Simulation summary

Cu2PdPt8 (space group C2/m, monoclinic)
functional: r²SCAN+rVV10
unit-cell volume: 317.9 Å³
number of atoms in the cell: 22

Ga3N2Sb (space group P3m1, trigonal)
functional: MACE-MPA-0 (machine-learned potential)
unit-cell volume (12 atoms): 204.7 Å³

Nb2TiSi2C5 (space group R3m, rhombohedral)
functional: PET-OMat-S (machine-learned potential)
unit-cell volume (hexagonal axes): 380.1 Å³
number of atoms in the cell: 30

TiK2F4Cl2 (space group C2/m, monoclinic)
functional: DFT (r2SCAN)
unit-cell volume: 345.9 Å³
number of atoms in the cell: 18

V2NiBa3O9 (space group P6_3/mmc, hexagonal)
functional: PBE+U
unit-cell volume: 400.5 Å³
number of formula units Z: 2

VCuCl3 (space group P6_3/m, hexagonal)
functional: r²SCAN+rVV10
unit-cell volume (Z = 2): 201.3 Å³
volume per atom: 20.13 Å³

GaHgCl4 (space group P-1, triclinic)
functional: r²SCAN+rVV10
unit-cell volume: 317.9 Å³
number of formula units Z: 2
volume per atom: 26.49 Å³

CaTcF6 (space group R-3)
functional: PET-MAD-S 1.6 (machine-learned potential)
unit-cell volume (hexagonal axes, Z = 3): 439.4 Å³

Sc4C3 (space group I-43d, cubic)
functional: hybrid DFT (HSE06)
unit-cell volume: 372.7 Å³
number of formula units Z: 4

LiNbO3-type ZnGeO3
functional: DFT-PBEsol
unit-cell volume (hexagonal axes): 286.7 Å³
number of formula units Z: 6
volume per atom: 9.556 Å³

HgLiNaO2 (space group P4/nmm, tetragonal)
functional: hybrid DFT (HSE06)
unit-cell volume: 149.2 Å³
number of atoms in the cell: 10

Hg2CdS3 (space group C2, monoclinic)
functional: DFT-PBEsol
unit-cell volume (12 atoms): 277.0 Å³
volume per atom: 23.08 Å³

Hf2Ni2Si3 (space group Cmcm)
functional: DFT (r2SCAN)
unit-cell volume: 400.1 Å³
number of atoms in the cell: 28
volume per atom: 14.29 Å³

Fe8Ta3Mg (space group R3m, rhombohedral)
functional: MACE-MPA-0 (machine-learned potential)
unit-cell volume (hexagonal axes, 36 atoms): 477.2 Å³

NbHf2N3 (space group P-3m1, trigonal)
functional: PET-OMat-S (machine-learned potential)
unit-cell volume (Z = 1): 68.81 Å³
volume per atom: 11.47 Å³

Ni2NbSi2 (space group I4/mmm, tetragonal)
functional: DFT-PBEsol
unit-cell volume (Z = 2): 126.6 Å³